Within r2SCAN+rVV10, amorphous Ta₀.₇₅Ti₀.₂₅Ox (remark: a learned potential made the glass; this method failed its lab check; its conductivities tend to be low) is found to have an Allen–Feldman κ at 100 K of 0.386 W/(m K), an Allen–Feldman κ at 150 K of 0.528 W/(m K), an Allen–Feldman κ at 200 K of 0.630 W/(m K), an Allen–Feldman κ at 250 K of 0.706 W/(m K), an Allen–Feldman κ at 400 K of 0.835 W/(m K) and an Allen–Feldman κ at 500 K of 0.878 W/(m K). Within r2SCAN + spin-orbit coupling, tetragonal Ag1 Au1 F6 Pd1 (space group P4₂nm, No. 102) is found to have a SOC-induced valence-band spin splitting of 17 meV, a conduction-band spin splitting Δc of 6 meV and a coefficient α of the linear-in-k spin splitting in the conduction band of 0.16 eV Å. Ca2(O2)Br2 (space group C2/m) was studied in r2SCAN+rVV10, where its monolayer thickness t (top to bottom atomic plane) equals 6.08 Å, its basal spacing of the crystal equals 9.20 Å and its minimum interlayer atom–atom distance equals 3.88 Å. Within r2SCAN with HSE06 band edges, Hf(Sc) in cubic scandium fluoride (remark: further charges may be stable) is found to have a 300 K emission peak width (FWHM) for capture of a VBM hole by the 0 charge state of 0.84 eV.